We ran r²SCAN+rVV10 on the (10-1) surface of Te17Se12 (space group P1) and found that its E_surf is 0.2 J m-2.
When a Be2Zn3Al5As5Te5(501) slab (space group P2221) is calculated with r2SCAN, the E_surf is 0.6 J m-2.
We ran r2SCAN on the (012) surface plane of PbGaO(BO3) (space group Pnma) and found that its E_surf is 0.7 J m-2.
When an Ag4Si(001) slab (space group P-421c) (8.6 Å thick film) is calculated with HSE06 (remark: doubtful: it includes the strain energy of another functional's geometry), the E_surf is 1.1 J m-2.
When a Ca3CoMnO6(12-32) slab (space group R-3c) is calculated with r2SCAN (remark: may be polar), the E_surf is 1.4 J m-2.
We ran MACE-MPA-0 (machine-learned potential) on a LuNi(010) slab (space group Pnma) (6.0 Å thick film) and found that its E_surf is 1.2 J m-2.